[DFT (r2SCAN)] Nb5P4 [I4/m]: unit cell volume = 321.8 Å³, number of formula units Z = 2
[DFT (PBEsol)] Al2B2Sb3P [Fmm2, No. 42]: unit cell volume = 674.7 Å³, number of formula units Z = 4, volume per atom = 21.09 Å³
[DFT (r2SCAN)] Ta3Ni4Ir3Pt2 [P-1]: unit cell volume (Z = 1) = 166.6 Å³, volume per atom = 13.88 Å³
[PET-MAD-S 1.6 (machine-learned potential)] BeCd2Zn2Se5 [Imm2, No. 44]: unit cell volume = 475.4 Å³, number of formula units Z = 2, volume per atom = 23.77 Å³
[DFT (r2SCAN)] Mg16Se13S3 [P63/mmc, No. 194]: unit cell volume = 1281 Å³, number of formula units Z = 2
[DFT (r2SCAN)] MgTiH4 [P4/mmm, No. 123]: unit cell volume = 47.88 Å³, number of formula units Z = 1
[r2SCAN+rVV10] CrNi5 [Cmmm, No. 65]: unit cell volume (12 atoms) = 128.6 Å³
[optPBE-vdW] CaSrF2 [C2/m, No. 12]: unit cell volume = 183.0 Å³, number of formula units Z = 2
[DFT-LDA] YScO3 [R-3]: unit cell volume (hexagonal axes, 30 atoms) = 372.0 Å³
[r2SCAN+rVV10] Rb3IF2 [P-3m1, No. 164]: unit cell volume = 172.1 Å³, number of atoms in the cell = 6, volume per atom = 28.68 Å³
[DFT (PBEsol)] Hf2NbCN2 [P3m1, No. 156]: unit cell volume (Z = 1) = 68.12 Å³
[DFT (PBEsol)] Fe4Pt3Pd2 [C2/m, No. 12]: unit cell volume = 244.2 Å³, number of atoms in the cell = 18
[PBE+U] Sr4TiCr2O10 [Imm2, No. 44]: unit cell volume (34 atoms) = 429.4 Å³, volume per atom = 12.63 Å³
[DFT (PBEsol)] fcc Ir [Fm-3m]: unit cell volume (4 atoms) = 56.20 Å³, volume per atom = 14.05 Å³
[DFT (r2SCAN)] Cs2CaI4 [I4/mmm, No. 139]: unit cell volume = 725.1 Å³, number of formula units Z = 2
[r2SCAN+U] Ca5Cu2Rh2O12 [P1, No. 1]: unit cell volume (Z = 1) = 264.6 Å³, volume per atom = 12.60 Å³
[DFT (r2SCAN)] Sn2SeTe [P4/mmm, No. 123]: unit cell volume = 119.5 Å³, number of formula units Z = 1
[PET-OMat-S (machine-learned potential)] Fe5Co6Si [Immm, No. 71]: unit cell volume = 272.5 Å³, number of atoms in the cell = 24, volume per atom = 11.36 Å³
[r2SCAN+rVV10] HgAu7TcSb7F48 [P1, No. 1]: unit cell volume (64 atoms) = 940.8 Å³
[PET-OMAD-S (machine-learned potential)] KCuTiN2 [P-4m2]: unit cell volume (5 atoms) = 77.31 Å³, volume per atom = 15.46 Å³
[DFT (PBEsol)] TaIrSi2 [Pmc21, No. 26]: unit cell volume = 115.0 Å³, number of formula units Z = 2, volume per atom = 14.38 Å³
[DFT (PBEsol)] SnO2 [Fd-3m, No. 227]: unit cell volume = 696.0 Å³, number of atoms in the cell = 24, volume per atom = 29.00 Å³
[AM05] ordered Sn0.5Ge2.5Pb2 [I-4, No. 82]: unit cell volume = 637.1 Å³, number of atoms in the cell = 20, volume per atom = 31.86 Å³
[DFT (r2SCAN)] BaCo2P4 [I4/mmm]: unit cell volume (14 atoms) = 241.2 Å³